{"formula": "WSi2C3", "sg": "P3m1, trigonal", "xc": "DFT-PBE", "unit cell volume (12 atoms) [Å³]": 135.4}
{"formula": "Na3As-type Na3P", "xc": "DFT-PBEsol", "unit cell volume (8 atoms) [Å³]": 183.7}
{"formula": "Mg4AgPt3Sb4", "sg": "P-43m", "xc": "r2SCAN-L", "unit cell volume (12 atoms) [Å³]": 257.7}
{"formula": "Li8SbAsV2O12", "sg": "C2, monoclinic", "xc": "PET-OMat-S (machine-learned potential)", "remark": "not the ground state", "unit cell volume [Å³]": 450.3, "number of atoms in the cell": 48}